DFT results

We ran PBE on Sc₂ZrGeO₇ in Cmc2₁ and found that its unit-cell volume (Z = 4) is 536.2 Å³ and its volume per atom is 12.19 Å³.

We ran r2SCAN on K₃Ag(SCN)₄ in P2₁/c and found that its unit-cell volume is 1402 Å³ and its number of atoms in the cell is 64.